DFT results

Formula & Symmetry & Functional & Intraband plasma frequency [eV] & RMS Fermi velocity [×10⁵ m/s] & ρ$_{0λ}$ product [×10⁻¹⁶ Ω m²] & Minimum plasma frequency [eV] & Largest principal value of ω$_{p}$ [eV] & Product of bulk resistivity and mean free path (ρ$_{0λ}$) along the optimal axis [×10⁻¹⁶ Ω m²] \\
\hline
Al$_{5}$Ir$_{4}$Ta & P4/mmm, no. 123 & r2SCAN meta-GGA & 4.05 & 7.50 & 23.7 & 3.86 & 4.15 & 22.6 \\